PBEsol predicts that tetragonal AgLa$_2$LiO$_2$Se$_2$ in P$\bar{4}$m2 has a unit cell volume of 150.3 Å³ and a number of formula units Z of 1.
HSE12s predicts that tetragonal HgW$_8$ in I4/mmm has a cell volume V (18 atoms) of 292.3 Å³.
HSE06 predicts that orthorhombic Al$_3$As$_3$GaSb in Amm2 has a unit cell volume of 392.1 Å³ and a number of atoms in the cell of 16.
r2SCAN predicts that tetragonal HoIn$_6$Na in P4/mmm has a unit cell volume of 392.2 Å³ and a number of formula units Z of 2.
PBEsol gives tetragonal AlCa$_3$NbO$_7$ in I4mm a cell volume V (24 atoms) of 290.8 Å³.
r2SCAN gives YMn4Al8 in I4/mmm a cell volume of 402.2 Å³, a number of atoms in the cell of 26 and a volume per atom of 15.47 Å³.
HISS+SOC predicts that trigonal RuV$_2$ in P$\bar{3}$m1 has a cell volume V (6 atoms) of 77.19 Å³.
rVV10 gives rhombohedral CrMn$_3$Te$_8$ in R$\bar{3}$m a cell volume V (hexagonal axes, 36 atoms) of 983.8 Å³ and a volume per atom of 27.33 Å³.